Q: What does r2SCAN+rVV10 give for BaPdAs (I4₁md)?
A: The energy above the ground-state hull is 14 meV/atom, the E_coh per atom is 4.30 eV per atom, the total density of states (TDOS) at EF is 0.54 per eV per atom, the unenhanced Sommerfeld coefficient γ is 3.81 mJ/(mol K²) and the mass density is 6.95 g/cc.

Q: What does r2SCAN meta-GGA give for ScRhIn (Cmcm)?
A: The energy above the ground-state hull is 73 meV/atom, the E_coh per atom is 4.71 eV per atom, the total density of states (TDOS) at EF is 0.54 per eV per atom, the unenhanced Sommerfeld coefficient γ is 3.81 mJ/(mol K²) and the mass density is 7.72 g/cc.

Q: What does r2SCAN meta-GGA give for InTaSe₂ (P-6m2)?
A: The energy above the ground-state hull is 32 meV/atom, the E_coh per atom is 4.57 eV per atom, the total density of states (TDOS) at EF is 0.49 per eV per atom, the unenhanced Sommerfeld coefficient γ is 4.68 mJ/(mol K²), the mass density is 8.15 g/cc and the SOC-corrected formation energy is -0.709 eV per atom.

Task: estimate the r2SCAN meta-GGA result for YNiSiN (P4/nmm).
Answer: lowest zone-centre optic mode frequency (negative when imaginary) 137.9 cm-1, average linear CTE at 300 K 8.680 ppm/K, mode-averaged Grüneisen parameter at T = 300 K 1.642, constant-pressure heat capacity at 300 K 83.92 J/(mol K) and S(298.15 K) 86.96 J/(mol K)

Q: What does r2SCAN meta-GGA give for Sr2Ir4ZnSn3 (P-4m2)?
A: The energy above the ground-state hull is 15 meV/atom, the E_coh per atom is 4.82 eV per atom, the total density of states (TDOS) at EF is 0.37 per eV per atom, the unenhanced Sommerfeld coefficient γ is 8.8 mJ/(mol K²), the mass density is 10.59 g/cc and the SOC-corrected formation energy is -0.462 eV per atom.

Task: estimate the r2SCAN meta-GGA result for SrPtAuGa2 (P4/nmm).
Answer: energy above the ground-state hull 0.0 meV/atom, E_coh per atom 4.12 eV per atom, total density of states (TDOS) at EF 0.44 per eV per atom, unenhanced Sommerfeld coefficient γ 5.25 mJ/(mol K²), mass density 9.98 g/cc and SOC-corrected formation energy -0.796 eV per atom

Q: What does PBEsol+DMFT give for FeCoZnSi (Pmma) (2/2 SL)?
A: The Sommerfeld constant is 14.856 mJ/(mol K²).

Q: What does r2SCAN meta-GGA give for BaMnGe (P4/nmm)?
A: The energy above the ground-state hull is 0.0 meV/atom, the E_coh per atom is 3.59 eV per atom, the total density of states (TDOS) at EF is 0.10 per eV per atom, the unenhanced Sommerfeld coefficient γ is 0.72 mJ/(mol K²) and the mass density is 5.45 g/cc.

Q: What does r2SCAN meta-GGA give for La₃Sc₂S₇ (Cm)?
A: The energy above the ground-state hull is 17 meV/atom, the E_coh per atom is 5.77 eV per atom, the total density of states (TDOS) at EF is 0.14 per eV per atom, the unenhanced Sommerfeld coefficient γ is 3.8 mJ/(mol K²) and the mass density is 4.32 g/cc.

Task: estimate the r2SCAN meta-GGA result for CaCu5-type LaCu₅.
Answer: isochoric heat capacity CV at T = 50 K 54.0 J/(mol K), isochoric heat capacity CV at T = 100 K 108.0 J/(mol K), isochoric heat capacity CV at T = 200 K 136.8 J/(mol K), isochoric heat capacity CV at T = 298 K 143.4 J/(mol K), isochoric heat capacity CV at T = 600 K 148.2 J/(mol K) and isochoric heat capacity CV at T = 1000 K 149.4 J/(mol K)

Q: What does PBEsol+DMFT give for PtRh5Al6 (Cmmm)?
A: The Sommerfeld constant is 9.59 mJ/(mol K²).

Task: estimate the r2SCAN meta-GGA result for Ba3Au4 (Immm).
Answer: energy above the ground-state hull 2 meV/atom, E_coh per atom 3.63 eV per atom, total density of states (TDOS) at EF 0.65 per eV per atom, unenhanced Sommerfeld coefficient γ 10.78 mJ/(mol K²), mass density 8.93 g/cc and SOC-corrected formation energy -0.785 eV per atom

Q: What does r2SCAN meta-GGA give for Zr₂Co₂Al (Cmmm)?
A: The energy above the ground-state hull is 124 meV/atom, the E_coh per atom is 5.21 eV per atom, the total density of states (TDOS) at EF is 0.49 per eV per atom, the unenhanced Sommerfeld coefficient γ is 5.75 mJ/(mol K²) and the mass density is 6.55 g/cc.

Q: What does r2SCAN meta-GGA give for Sc2GaAl3 (Pmm2)?
A: The energy above the ground-state hull is 34 meV/atom, the E_coh per atom is 4.15 eV per atom, the total density of states (TDOS) at EF is 0.36 per eV per atom, the unenhanced Sommerfeld coefficient γ is 5.04 mJ/(mol K²) and the mass density is 3.71 g/cc.

Task: estimate the PBEsol+DMFT result for SrCu3O4 (Cmmm).
Answer: Sommerfeld constant 25.192 mJ/(mol K²)

Q: What does r2SCAN meta-GGA give for Pb₂BiUO₈ (Cmmm)?
A: The energy above the ground-state hull is 85 meV/atom, the E_coh per atom is 4.79 eV per atom, the total density of states (TDOS) at EF is 0.22 per eV per atom, the unenhanced Sommerfeld coefficient γ is 6.2 mJ/(mol K²), the mass density is 8.83 g/cc and the SOC-corrected formation energy is -1.711 eV per atom.